First-principles data

CaSc3Pd4 (No. 123) was studied in r2SCAN meta-GGA, where its electric field gradient (EFG) Vzz at calcium nuclei equals -2.64 ×10²¹ V/m², its EFG asymmetry parameter η at the Ca site equals 0.00, its Ca NQCC (absolute value) equals 2.60 MHz and its highest nuclear quadrupole resonance frequency of calcium equals 0.558 MHz.

Ca2YAg3 (Cmmm) was studied in r2SCAN meta-GGA, where its electric field gradient (EFG) Vzz at calcium nuclei equals 0.59 ×10²¹ V/m², its EFG asymmetry parameter η at the Ca site equals 0.11, its Ca NQCC (absolute value) equals 0.578 MHz, its highest nuclear quadrupole resonance frequency of calcium equals 0.124 MHz, its electric field gradient (EFG) Vzz at yttrium nuclei equals -2.32 ×10²¹ V/m² and its EFG asymmetry parameter η at the Y site equals 0.15.

Within r2SCAN meta-GGA, AcScUO6 (No. 163) is found to have an electric field gradient (EFG) Vzz at scandium nuclei of 1.62 ×10²¹ V/m², an EFG asymmetry parameter η at the Sc site of 0.00, a Sc NQCC (absolute value) of 8.61 MHz, a highest nuclear quadrupole resonance frequency of scandium of 1.84 MHz, an electric field gradient (EFG) Vzz at actinium nuclei of -4.96 ×10²¹ V/m² and an EFG asymmetry parameter η at the Ac site of 0.00.

Within r²SCAN+rVV10, Ca3Bi2 (No. 164) is found to have an electric field gradient (EFG) Vzz at bismuth nuclei of 4.74 ×10²¹ V/m², an EFG asymmetry parameter η at the Bi site of 0.00, a Bi NQCC (absolute value) of 48.4 MHz and a highest nuclear quadrupole resonance frequency of bismuth of 8.07 MHz.

Within r2SCAN meta-GGA, BaNiSn2Ge (I4mm) is found to have an electric field gradient (EFG) Vzz at barium nuclei of 3.35 ×10²¹ V/m², an EFG asymmetry parameter η at the Ba site of 0.00, a Ba NQCC (absolute value) of 19.1 MHz, a highest nuclear quadrupole resonance frequency of barium of 9.55 MHz, an electric field gradient (EFG) Vzz at nickel nuclei of -1.54 ×10²¹ V/m² and an EFG asymmetry parameter η at the Ni site of 0.00.

Sr5Zn2Sn5 (No. 12) was studied in r2SCAN meta-GGA, where its electric field gradient (EFG) Vzz at zinc nuclei equals 9.23 ×10²¹ V/m², its EFG asymmetry parameter η at the Zn site equals 0.05, its Zn NQCC (absolute value) equals 27.2 MHz and its highest nuclear quadrupole resonance frequency of zinc equals 8.16 MHz.

Ba2Ni2CuN2 (Cmce) was studied in r2SCAN meta-GGA, where its electric field gradient (EFG) Vzz at nitrogen nuclei equals -1.97 ×10²¹ V/m², its EFG asymmetry parameter η at the N site equals 0.96, its N NQCC (absolute value) equals 0.972 MHz and its highest nuclear quadrupole resonance frequency of nitrogen equals 0.963 MHz.

Within r2SCAN meta-GGA, Zr2NbGe6 (C222) is found to have an electric field gradient (EFG) Vzz at zirconium nuclei of 1.75 ×10²¹ V/m², an EFG asymmetry parameter η at the Zr site of 0.77, a Zr NQCC (absolute value) of 7.43 MHz, a highest nuclear quadrupole resonance frequency of zirconium of 2.04 MHz, an electric field gradient (EFG) Vzz at niobium nuclei of -3.30 ×10²¹ V/m² and an EFG asymmetry parameter η at the Nb site of 0.01.

RaCaGdBiO6 (No. 15) was studied in r2SCAN meta-GGA, where its electric field gradient (EFG) Vzz at gadolinium nuclei equals -10.0 ×10²¹ V/m², its EFG asymmetry parameter η at the Gd site equals 0.19, its Gd NQCC (absolute value) equals 307 MHz, its highest nuclear quadrupole resonance frequency of gadolinium equals 155 MHz, its electric field gradient (EFG) Vzz at bismuth nuclei equals -10.8 ×10²¹ V/m² and its EFG asymmetry parameter η at the Bi site equals 0.15.

Li2SrNb2O7 (I4/mmm) was studied in r2SCAN meta-GGA, where its electric field gradient (EFG) Vzz at lithium nuclei equals 0.22 ×10²¹ V/m², its EFG asymmetry parameter η at the Li site equals 0.00, its Li NQCC (absolute value) equals 0.213 MHz, its highest nuclear quadrupole resonance frequency of lithium equals 0.107 MHz, its electric field gradient (EFG) Vzz at strontium nuclei equals 0.35 ×10²¹ V/m² and its EFG asymmetry parameter η at the Sr site equals 0.00.

LaYNi2Ga2 (P-3m1) was studied in r2SCAN meta-GGA, where its electric field gradient (EFG) Vzz at lanthanum nuclei equals -10.7 ×10²¹ V/m², its EFG asymmetry parameter η at the La site equals 0.00, its La NQCC (absolute value) equals 53.5 MHz, its highest nuclear quadrupole resonance frequency of lanthanum equals 11.5 MHz, its electric field gradient (EFG) Vzz at yttrium nuclei equals -2.18 ×10²¹ V/m² and its EFG asymmetry parameter η at the Y site equals 0.00.

Within r2SCAN meta-GGA, Mn2Co2NiIrAl2 (No. 115) is found to have an electric field gradient (EFG) Vzz at manganese nuclei of 1.57 ×10²¹ V/m², an EFG asymmetry parameter η at the Mn site of 0.90, a Mn NQCC (absolute value) of 12.5 MHz, a highest nuclear quadrupole resonance frequency of manganese of 3.36 MHz, an electric field gradient (EFG) Vzz at nickel nuclei of -0.06 ×10²¹ V/m² and an EFG asymmetry parameter η at the Ni site of 0.00.

HgRuF6 (No. 2) was studied in r2SCAN meta-GGA, where its electric field gradient (EFG) Vzz at ruthenium nuclei equals 19.1 ×10²¹ V/m², its EFG asymmetry parameter η at the Ru site equals 0.15, its Ru NQCC (absolute value) equals 213 MHz and its highest nuclear quadrupole resonance frequency of ruthenium equals 63.5 MHz.

Within r²SCAN+rVV10, Ba5InBr5 (No. 12) is found to have an electric field gradient (EFG) Vzz at indium nuclei of 7.03 ×10²¹ V/m², an EFG asymmetry parameter η at the In site of 0.56, an In NQCC (absolute value) of 131 MHz and a highest nuclear quadrupole resonance frequency of indium of 21.3 MHz.

Within r2SCAN meta-GGA, Ti2Nb4C3P3 (No. 15) is found to have an electric field gradient (EFG) Vzz at titanium nuclei of -0.62 ×10²¹ V/m², an EFG asymmetry parameter η at the Ti site of 0.13, a Ti NQCC (absolute value) of 3.69 MHz and a highest nuclear quadrupole resonance frequency of titanium of 0.788 MHz.

Within r²SCAN+rVV10, La3AsSe6 (No. 36) is found to have an electric field gradient (EFG) Vzz at arsenic nuclei of -8.02 ×10²¹ V/m², an EFG asymmetry parameter η at the As site of 0.51, an As NQCC (absolute value) of 60.3 MHz and a highest nuclear quadrupole resonance frequency of arsenic of 31.5 MHz.

Within r2SCAN meta-GGA, Mg2Au2Zn (No. 71) is found to have an electric field gradient (EFG) Vzz at magnesium nuclei of -0.67 ×10²¹ V/m², an EFG asymmetry parameter η at the Mg site of 0.18, a Mg NQCC (absolute value) of 3.21 MHz, a highest nuclear quadrupole resonance frequency of magnesium of 0.957 MHz, an electric field gradient (EFG) Vzz at zinc nuclei of 9.32 ×10²¹ V/m² and an EFG asymmetry parameter η at the Zn site of 0.41.

Within r2SCAN meta-GGA, BaCa3Rh (No. 44) is found to have an electric field gradient (EFG) Vzz at barium nuclei of 6.78 ×10²¹ V/m², an EFG asymmetry parameter η at the Ba site of 0.40, a Ba NQCC (absolute value) of 38.7 MHz and a highest nuclear quadrupole resonance frequency of barium of 19.9 MHz.

Within r2SCAN meta-GGA, Ba5(BO3)3F (Pnma) is found to have an electric field gradient (EFG) Vzz at fluorine nuclei of -0.77 ×10²¹ V/m² and an EFG asymmetry parameter η at the F site of 0.94.

Within r²SCAN+rVV10, BaAgTaSe4 (No. 11) is found to have an electric field gradient (EFG) Vzz at tantalum nuclei of -12.0 ×10²¹ V/m², an EFG asymmetry parameter η at the Ta site of 0.37, a Ta NQCC (absolute value) of 920 MHz and a highest nuclear quadrupole resonance frequency of tantalum of 194 MHz.

Within r2SCAN meta-GGA, BaLaAg10 (Pmmm) is found to have an electric field gradient (EFG) Vzz at barium nuclei of 10.1 ×10²¹ V/m², an EFG asymmetry parameter η at the Ba site of 0.13, a Ba NQCC (absolute value) of 57.8 MHz, a highest nuclear quadrupole resonance frequency of barium of 29.0 MHz, an electric field gradient (EFG) Vzz at lanthanum nuclei of 8.57 ×10²¹ V/m² and an EFG asymmetry parameter η at the La site of 0.23.

YBiWO6 (No. 163) was studied in r2SCAN meta-GGA, where its electric field gradient (EFG) Vzz at tungsten nuclei equals 7.07 ×10²¹ V/m², its EFG asymmetry parameter η at the W site equals 0.00, its electric field gradient (EFG) Vzz at oxygen nuclei equals 3.83 ×10²¹ V/m², its EFG asymmetry parameter η at the O site equals 0.36, its O NQCC (absolute value) equals 2.37 MHz and its highest nuclear quadrupole resonance frequency of oxygen equals 0.693 MHz.

Cs3GaBi2 (No. 72) was studied in r²SCAN+rVV10, where its electric field gradient (EFG) Vzz at gallium nuclei equals -0.58 ×10²¹ V/m², its EFG asymmetry parameter η at the Ga site equals 0.43, its Ga NQCC (absolute value) equals 2.38 MHz, its highest nuclear quadrupole resonance frequency of gallium equals 1.23 MHz, its electric field gradient (EFG) Vzz at bismuth nuclei equals -62.4 ×10²¹ V/m² and its EFG asymmetry parameter η at the Bi site equals 0.31.

Within r²SCAN+rVV10, Np(PO4)F2 (No. 59) is found to have an electric field gradient (EFG) Vzz at phosphorus nuclei of -2.17 ×10²¹ V/m², an EFG asymmetry parameter η at the P site of 0.60, an electric field gradient (EFG) Vzz at fluorine nuclei of 4.82 ×10²¹ V/m² and an EFG asymmetry parameter η at the F site of 0.44.